First-principles data

| formula | symmetry | system | method | remark | result |
|---|---|---|---|---|---|
| CuCo₂Cr₆Se₁₂ | C2/m | - | r²SCAN | - | mean Bader charge on copper atoms 0.57 e; mean Bader charge on cobalt atoms 0.84 e; mean Bader charge on chromium atoms 1.23 e; mean Bader charge on selenium atoms -0.80 e |
| La2AuZnGe2 | Pmm2 | - | r²SCAN | - | N(EF) 0.53 per eV per atom |
| m-HfO₂ | - | Sc(Hf) center | the study of a defect in DD-RSH-CAM (with r²SCAN's lattice and size correction) | - | DD-RSH-CAM donor transition level below the conduction band minimum 5.28 eV; defect acceptor level above the VBM (DD-RSH-CAM) 1.59 eV; deepest defect level from the nearest band edge (DD-RSH-CAM) 1.59 eV |
| Mg₂TaIr₃ | Cmmm | - | r²SCAN | - | partial DOS of Ta 5d states at EF per eV and Ta atom 0.13; partial DOS of Ir 5d states at EF per eV and Ir atom 0.24 |
| Zr2SnN | R-3m | - | r²SCAN | - | unscreened plasma frequency 5.54 eV; root-mean-square Fermi velocity 6.84 ×10⁵ m/s; ρ·λ 11.7 ×10⁻¹⁶ Ω m²; minimum plasma energy ħω_p 4.20 eV; max. plasma freq. 6.10 eV; ρ × λ (best axis) 9.86 ×10⁻¹⁶ Ω m² |
| V₂CoIrGe₂ | Pm | - | r²SCAN | - | energy separation ΔE to the next valence band 0.01 eV |
| Ba₃Au₂In₇ | C2/m | neutral Bᵢ center, 36-atom cell | GGA-PBEsol | - | density of electronic states g(E) within roughly 0.4 eV on either side of the Fermi level 0.462 states/eV per atom |
| TiTe₂ contact to monolayer WSi₂N₄ | - | - | r²SCAN+rVV10 with HSE06 band edges | this method failed a lab check: a barrier's change between two contacts, against spectra | φBn 1.996 eV; φBp 0.698 eV |
| MgCd₄S₃Se₂(11-20) surface | R3m | 8.3 Å film | HISS | - | computed minimum direct band gap 3.012 eV |
| BPSe4 | I-4 | - | HSE06 + SOC | - | undoped a-axis Seebeck coefficient at 900 K 254 μV/K |
| Ba2In6Ga3 | P-62m | - | r²SCAN | - | mean Bader charge on barium atoms 1.21 e; mean Bader charge on indium atoms -0.17 e; mean Bader charge on gallium atoms -0.46 e |
| ZrFeRhGa | F-43m | - | r²SCAN | - | mean atomic volume 15.1 Å³ per atom |
| NbNi2P2 | P-3m1 | - | r²SCAN | - | ε2^inter(0.5 eV) 31; ε2^inter(0.75 eV) 13; ε2^inter(1 eV) 16; ε2^inter(1.25 eV) 22; ε2^inter(1.5 eV) 23; ε2^inter(2 eV) 23 |
| LiMgAlF₆ | P321 | - | r²SCAN | signs depend on the cell's orientation | ionic Pockels coefficient r41 -0.08 pm/V; ionic Pockels coefficient r11 0.02 pm/V |
| La3IrIn3Sn2 | P-62m | 119Sn Mössbauer spectrum | r²SCAN | - | Sn Mössbauer shift δ (w.r.t. CaSnO₃ or SnO₂) 1.92 mm/s; Sn quadrupole splitting 1.65 mm/s; Vzz(Sn) -19.9 ×10²¹ V/m²; ηQ(Sn) 0.00 |
| IrPtZn4Si2 | P-6m2 | - | r²SCAN | - | real relative permittivity (n² − k²) at 633 nm 6.6; ε″(633 nm) 12 |
| C₈H₆AgNO₂ | P2₁/c | - | r²SCAN+rVV10 shifted to the HSE06 gap | - | direct absorption edge (α = 1 μm⁻¹) 3.51 eV; computed absorption onset energy minus bandgap 0.12 eV; direct absorption coefficient at 589 nm 0.00 per μm; ideal PCE at 0.5 μm absorber thickness (direct transitions only) 1.2 % |
| BaCa3Mg4Sb4H4 | I4mm | - | r²SCAN | - | Debye temperature ΘD from the average sound velocity 291.3 K |
| Sc₃RhO₆ | R3 | - | HSE | - | computed smallest direct gap 3.86 eV; computed SOC-corrected band gap 3.81 eV |
| Au₂Zn₂Al | Cmc2₁ | - | r²SCAN | - | Debye temperature ΘD from the average sound velocity 223.8 K |
| CuAlSi2As4 | I-4 | (211) surface | r²SCAN | - | surface energy γ 0.86 J m⁻² |
| TaZn₂Ga | P4/mmm | - | r²SCAN | - | modulus of rigidity 90 GPa; Young's modulus (Y) 225 GPa |
| Y₂MnAsO₈(100) surface | I-4m2 | 7.1 Å film | HISS | - | valence band maximum below the vacuum level 8.61 eV |
| NaPt₃B | P6/mmm | - | PBEsol + SOC | - | electron–phonon coupling constant λ 0.22; share of the total EPC constant due to the three lowest-frequency phonon branches 30 %; Tc 0.00 K; superconducting Tc from anisotropic theory 0.00 K; electronic heat capacity coefficient renormalised by electron-phonon coupling 4.3 mJ/(K² mol of formula units); density of states at the Fermi level for both spins 0.30 per eV per atom |